Simulation summary

LaCuOS (space group P4/nmm), neutral La vacancy, La-rich | DFT-r2SCAN | E_f (unrelaxed) 11.39 eV
3R-niobium disulfide, neutral vacant niobium site, niobium chemical potential at its upper limit | r2SCAN+rVV10 | E_f (unrelaxed) 6.90 eV | change in total magnetization 1 μB
LaTa7O19 (space group P-6c2), neutral Ta vacancy, site 12l at 0.03 0.34 0.16, Ta-rich | DFT-r2SCAN | E_f (unrelaxed) 20.58 eV | change in total magnetization 1 μB